Computed values

Crystal & Space group & Theory & Mean density of states in a window of roughly ±0.2 eV centred on E_F [states/eV per atom] \\
\hline
CaSb2O6 & P4/mmm & LDA & 0.157 \\